Calculated properties

Within r²SCAN, LaNb2Ge2 (space group I4/mmm) is found to have a unit cell volume (Z = 2) of 209.0 Å³. La2RuCuZn4 (space group Amm2) was studied in vdW-DF2, where its unit cell volume (16 atoms) equals 348.8 Å³. Ca2AuCu (space group P4/mmm) was studied in r²SCAN, where its unit-cell volume (4 atoms) equals 91.07 Å³. Hg3Zn4Se7 (space group I-4m2) was studied in Stillinger-Weber (force field), where its cell volume (28 atoms) equals 698.6 Å³ and its volume per atom equals 24.95 Å³.